{"formula": "Nb5VW4", "sg": "P4/mmm", "xc": "r2SCAN", "⟨V_Bader⟩(Nb) [Å³]": 15.1, "⟨V_Bader⟩(V) [Å³]": 13.9, "⟨V_Bader⟩(W) [Å³]": 19.5}
{"formula": "tetragonal V8Fe", "sg": "I4/mmm", "xc": "r2SCAN", "⟨V_Bader⟩(V) [Å³]": 12.6, "⟨V_Bader⟩(Fe) [Å³]": 15.3}
{"formula": "orthorhombic BaPbSe2", "sg": "Pmm2", "xc": "r²SCAN+rVV10", "⟨V_Bader⟩(Ba) [Å³]": 27.0, "⟨V_Bader⟩(Pb) [Å³]": 28.9, "⟨V_Bader⟩(Se) [Å³]": 37.9}
{"formula": "rhombohedral Rb4ZnBi2", "sg": "R-3m", "xc": "r²SCAN+rVV10", "⟨V_Bader⟩(Rb) [Å³]": 36.0, "⟨V_Bader⟩(Zn) [Å³]": 33.0, "⟨V_Bader⟩(Bi) [Å³]": 72.8}
{"formula": "SrLaSe2", "sg": "R-3m", "xc": "r²SCAN+rVV10", "⟨V_Bader⟩(Sr) [Å³]": 19.2, "⟨V_Bader⟩(La) [Å³]": 23.8, "⟨V_Bader⟩(Se) [Å³]": 36.5}
{"formula": "tetragonal ScSn2", "sg": "I41/amd", "xc": "r2SCAN", "⟨V_Bader⟩(Sc) [Å³]": 12.9, "⟨V_Bader⟩(Sn) [Å³]": 28.8}
{"formula": "tetragonal AcPtAl4Si2", "sg": "P4/mmm", "xc": "r2SCAN", "⟨V_Bader⟩(Ac) [Å³]": 24.2, "⟨V_Bader⟩(Pt) [Å³]": 39.8, "⟨V_Bader⟩(Al) [Å³]": 8.2, "⟨V_Bader⟩(Si) [Å³]": 27.4}
{"formula": "monoclinic Y6SbTe5", "sg": "C2/m", "xc": "r²SCAN+rVV10", "⟨V_Bader⟩(Y) [Å³]": 17.2, "⟨V_Bader⟩(Sb) [Å³]": 41.4, "⟨V_Bader⟩(Te) [Å³]": 40.8}